compound  symmetry  system  theory  remark  result
hexagonal PrAuPb  P6$_3$/mmc, No. 194  -  r²SCAN  -  unscreened free-electron (Drude) plasma energy 2.60 eV; smallest principal value of unscreened ħω_p 1.73 eV; lowest bulk plasmon energy 10.92 eV; −ε$_1$/ε$_2$ at 633 nm 0.17; solar-weighted absorptance of an optically thick sample 44 %; T$_{vis}$ of a 10 nm film 30 %
monoclinic Ag$_2$In$_2$TeS$_3$  C2, No. 5  -  r²SCAN+rVV10 and r²SCAN  signs depend on the cell's orientation  piezoelectric stress coefficient e$_{14}$ 0.03 C m⁻²; piezoelectric stress coefficient e$_{16}$ -0.24 C m⁻²; piezoelectric stress coefficient e$_{21}$ -0.32 C m⁻²; piezoelectric stress coefficient e$_{22}$ -0.09 C m⁻²; piezoelectric stress coefficient e$_{23}$ 0.16 C m⁻²; piezoelectric stress coefficient e$_{25}$ 0.15 C m⁻²
hexagonal Rb$_2$NaP  P6$_3$/mmc, No. 194  evaluated at temperature T = 300 K  r²SCAN+rVV10  -  100 × F$_{cubic}$/F$_{harmonic}$ at classical thermal displacements 23; 100 × τ$_{4ph}$⁻¹/τ$_{total}$⁻¹ for heat-carrying modes 12; 100 × κ$_C$/(κ$_P$ + κ$_C$) 11
rhombohedral TeSe$_2$  R$\bar{3}$m, No. 166  uniaxial strain ∥ [1$\bar{1}$00]: +1.5%, transverse dimensions constant  LDA  -  strain energy E$_s$ 1.496 meV per atom; uniaxial stress σ (positive in tension) 1.191 GPa